First-principles data

With r²SCAN+SOC, we obtain for tetragonal V7Zn (I4/mmm, #139) a unit cell volume of 213.3 Å³ and a number of formula units Z of 2.